Calculated properties

1. intermetallic Pd4CuZn5 (P4/mmm): r2SCAN meta-GGA interband ε2 (0.5 eV) 66, interband ε2 (0.75 eV) 34, interband ε2 (1 eV) 22, interband ε2 (1.25 eV) 15, interband ε2 (1.5 eV) 11, interband ε2 (2 eV) 7.9
2. NdIrSi (neodymium iridium silicide) (P2_13): r2SCAN meta-GGA interband ε2 (3 eV) 12, interband ε2 (5 eV) 7.9
3. intermetallic MgAu3 (P6_3/mmc): r2SCAN meta-GGA interband ε2 (0.5 eV) 87, interband ε2 (0.75 eV) 63, interband ε2 (1 eV) 41, interband ε2 (1.25 eV) 18, interband ε2 (1.5 eV) 11, interband ε2 (2 eV) 5.6
4. Mn2AsP (Pmma): r2SCAN meta-GGA interband ε2 (3 eV) 11, interband ε2 (5 eV) 9.2
5. Sc4SbPTe2 (P2/m): r2SCAN meta-GGA interband ε2 (0.5 eV) 8.6, interband ε2 (0.75 eV) 3.5, interband ε2 (1 eV) 8.3, interband ε2 (1.25 eV) 9.8, interband ε2 (1.5 eV) 9.8, interband ε2 (2 eV) 9.5
6. intermetallic Mg2AgGa3 (Pmm2): r2SCAN meta-GGA interband ε2 (0.5 eV) 59, interband ε2 (0.75 eV) 41, interband ε2 (1 eV) 33, interband ε2 (1.25 eV) 29, interband ε2 (1.5 eV) 31, interband ε2 (2 eV) 33
7. intermetallic LaPdGa (Pnma): r2SCAN meta-GGA interband ε2 (3 eV) 11, interband ε2 (5 eV) 7.7
8. Ti3Al2O (titanium aluminum oxide) (P4_132): r2SCAN meta-GGA interband ε2 (3 eV) 13, interband ε2 (5 eV) 11
9. Co2MoSi (cobalt molybdenum silicide) (P4/mmm): r2SCAN meta-GGA interband ε2 (0.5 eV) 33, interband ε2 (0.75 eV) 20, interband ε2 (1 eV) 20, interband ε2 (1.25 eV) 22, interband ε2 (1.5 eV) 24, interband ε2 (2 eV) 25
10. BiY6P3Se2 (C2/m): r2SCAN meta-GGA interband ε2 (0.5 eV) 5.1, interband ε2 (0.75 eV) 2.3, interband ε2 (1 eV) 2.9, interband ε2 (1.25 eV) 2.9, interband ε2 (1.5 eV) 3.8, interband ε2 (2 eV) 5.1
11. Sc6GeAs3P2 (C2/m): r2SCAN meta-GGA interband ε2 (0.5 eV) 27, interband ε2 (0.75 eV) 22, interband ε2 (1 eV) 19, interband ε2 (1.25 eV) 14, interband ε2 (1.5 eV) 13, interband ε2 (2 eV) 12
12. Ca4SiSb (P4/mmm): r2SCAN meta-GGA interband ε2 (0.5 eV) 0.63, interband ε2 (0.75 eV) 0.06, interband ε2 (1 eV) 0.11, interband ε2 (1.25 eV) 1.2, interband ε2 (1.5 eV) 3.0, interband ε2 (2 eV) 3.9
13. intermetallic Ca5MgIn6 (Immm): r2SCAN meta-GGA interband ε2 (0.5 eV) 78, interband ε2 (0.75 eV) 34, interband ε2 (1 eV) 32, interband ε2 (1.25 eV) 27, interband ε2 (1.5 eV) 22, interband ε2 (2 eV) 11
14. HfSnSb (P4/nmm): r2SCAN meta-GGA interband ε2 (0.5 eV) 21, interband ε2 (0.75 eV) 20, interband ε2 (1 eV) 20, interband ε2 (1.25 eV) 14, interband ε2 (1.5 eV) 13, interband ε2 (2 eV) 16
15. Ca2AuSb (calcium gold antimonide) (P4/mmm): r2SCAN+rVV10 interband ε2 (0.5 eV) 12, interband ε2 (0.75 eV) 13, interband ε2 (1 eV) 11, interband ε2 (1.25 eV) 14, interband ε2 (1.5 eV) 28, interband ε2 (2 eV) 16
16. Sc10Ge4N3 (I4/mmm): r2SCAN meta-GGA interband ε2 (0.5 eV) 35, interband ε2 (0.75 eV) 20, interband ε2 (1 eV) 24, interband ε2 (1.25 eV) 25, interband ε2 (1.5 eV) 14, interband ε2 (2 eV) 11
17. RuIr3Ga4 (Pmmm): r2SCAN meta-GGA interband ε2 (3 eV) 13, interband ε2 (5 eV) 7.0
18. Ti2Al4C5 (titanium aluminum carbide) (R-3m): r2SCAN meta-GGA interband ε2 (0.5 eV) 6.0, interband ε2 (0.75 eV) 14, interband ε2 (1 eV) 11, interband ε2 (1.25 eV) 9.7, interband ε2 (1.5 eV) 14, interband ε2 (2 eV) 10
19. intermetallic Ni3Zn2 (R-3m): r2SCAN meta-GGA interband ε2 (0.5 eV) 68, interband ε2 (0.75 eV) 38, interband ε2 (1 eV) 25, interband ε2 (1.25 eV) 21, interband ε2 (1.5 eV) 20, interband ε2 (2 eV) 15
20. Ca3MgRh (C2/m): r2SCAN meta-GGA interband ε2 (0.5 eV) 80, interband ε2 (0.75 eV) 40, interband ε2 (1 eV) 23, interband ε2 (1.25 eV) 15, interband ε2 (1.5 eV) 11, interband ε2 (2 eV) 8.1
21. intermetallic TiRh6Zn5 (Cmmm): r2SCAN meta-GGA interband ε2 (3 eV) 17, interband ε2 (5 eV) 7.4
22. intermetallic Sc4RhCu3 (Pmmm): r2SCAN meta-GGA interband ε2 (3 eV) 8.1, interband ε2 (5 eV) 9.7
23. intermetallic Mg3Pd2In2 (R-3m): r2SCAN meta-GGA interband ε2 (0.5 eV) 40, interband ε2 (0.75 eV) 24, interband ε2 (1 eV) 22, interband ε2 (1.25 eV) 24, interband ε2 (1.5 eV) 16, interband ε2 (2 eV) 20
24. Zr2PtGa2 (P4/mbm): r2SCAN meta-GGA interband ε2 (3 eV) 16, interband ε2 (5 eV) 8.4
25. intermetallic Ca3Rh3Zn (Cmcm): r2SCAN meta-GGA interband ε2 (3 eV) 11, interband ε2 (5 eV) 4.2
26. CaRhSi2 (calcium rhodium silicide) (Cmcm): r2SCAN meta-GGA interband ε2 (3 eV) 9.0, interband ε2 (5 eV) 6.2
27. CaThRh4 (F-43m): r2SCAN meta-GGA interband ε2 (3 eV) 14, interband ε2 (5 eV) 10
28. intermetallic NbPd14Au (P4/mmm): r2SCAN meta-GGA interband ε2 (0.5 eV) 113, interband ε2 (0.75 eV) 86, interband ε2 (1 eV) 62, interband ε2 (1.25 eV) 47, interband ε2 (1.5 eV) 35, interband ε2 (2 eV) 24
29. CaLa2MgIr (P4/mmm): r2SCAN meta-GGA interband ε2 (0.5 eV) 49, interband ε2 (0.75 eV) 38, interband ε2 (1 eV) 30, interband ε2 (1.25 eV) 26, interband ε2 (1.5 eV) 17, interband ε2 (2 eV) 15
30. RhPtGe2 (rhodium platinum germanide) (P2_1/m): r2SCAN meta-GGA interband ε2 (3 eV) 15, interband ε2 (5 eV) 12
31. LaMg8Pd4 (I4/mmm): r2SCAN meta-GGA interband ε2 (3 eV) 7.7, interband ε2 (5 eV) 4.6
32. intermetallic Ca2Pd2Pt (C2/c): r2SCAN meta-GGA interband ε2 (0.5 eV) 38, interband ε2 (0.75 eV) 32, interband ε2 (1 eV) 27, interband ε2 (1.25 eV) 24, interband ε2 (1.5 eV) 19, interband ε2 (2 eV) 14